a film of Pb(001) on Pb-terminated tetragonal perovskite-structured PbTiO3(100) was studied in r2SCAN+rVV10 (remark: this method failed a lab check: a work of adhesion's change between two substrates), where its W_sep equals 0.37 J/m2, its metal–substrate work of adhesion Wa (not exceeding 2σ_metal) equals 0.37 J/m2 and its angle of contact equals 102 degrees.
Within r2SCAN+rVV10, cubic CoSi(110) on a monoclinic Hf2Te(100) substrate is found to have a W_sep of 2.03 J/m2, a minimum interfacial distance of 2.56 Å and a work function difference (CoSi minus Hf2Te) of 1.07 eV.
Within r2SCAN+rVV10, NbIrTe4 in bilayer form (remark: this method failed a lab check: work of separation) is found to have a work of separation W_sep of 0.363 J/m2.
orthorhombic OsP2(101) on a trigonal CaMg2As2(10-11) substrate was studied in r2SCAN+rVV10, where its W_sep equals 1.17 J/m2, its minimum interfacial distance equals 2.42 Å and its interface dipole potential equals 1.73 eV.
Within r2SCAN+rVV10, orthorhombic Te2SO7(010) on a tetragonal SnO2(101) substrate, coincidence cell 2 is found to have a W_sep of 0.364 J/m2, a minimum interfacial distance of 2.29 Å and an interface dipole potential of -1.18 eV.
Within r2SCAN+rVV10, Pnma MgB4(100) on P63mc CdSe(10-10) is found to have a W_sep of 0.964 J/m2 and a minimum interfacial distance of 2.52 Å.
Within r2SCAN+rVV10, cubic GaP(110) on a perovskite PrScO3(100) substrate is found to have a W_sep of 1.51 J/m2, a minimum interfacial distance of 1.91 Å and an interface dipole potential of 1.46 eV.
fcc Ag(110) on a cubic CsAu(110) substrate was studied in r2SCAN+rVV10 (remark: this method failed a lab check: work of separation), where its W_sep equals 1.04 J/m2.